First-principles data

BaCaZn2Sn2 [C2/m, #12] by DFT-PBEsol -> cell volume V 315.3 Å³, number of formula units Z 2, volume per atom 26.28 Å³
double perovskite Sr2MgUO6 by DFT-r2SCAN -> unit cell volume 275.8 Å³, number of formula units Z 2, volume per atom 13.79 Å³
tetragonal cerium dicarbide [I4/mmm, #139] by PBE0 -> volume of the unit cell (Z = 2) 97.08 Å³
Pt [Fm-3m] by DFT-PBE -> volume of the unit cell 62.46 Å³, number of atoms in the cell 4
lanthanum metaborate [C2, #5] by DFT-r2SCAN -> unit-cell volume (Z = 4) 527.6 Å³
Ti3ZnN [P63/mmc, #194] by DFT-r2SCAN -> unit cell volume 136.4 Å³, number of atoms in the cell 10
BiNbS2Se2 [Pm, #6] by PBE+D3(BJ) -> cell volume (Z = 1) 145.0 Å³, volume per atom 24.17 Å³
ZrNi4Zn [F-43m, #216] by DFT-r2SCAN -> unit-cell volume 302.4 Å³, number of formula units Z 4